formula; space group; system; theory; result
VFeAs2; Pmc21; uudd state; HSE; "density of electronic states g(E) within roughly 0.4 eV on either side of the Fermi level 0.289 states/eV per atom; maximum atom-resolved spin moment 2.596 Bohr magnetons"
Ba5SbP2; Fmmm; As substituting for P, 1 in 8; BEEF-vdW; density of electronic states g(E) within roughly 0.4 eV on either side of the Fermi level 0.566 states/eV per atom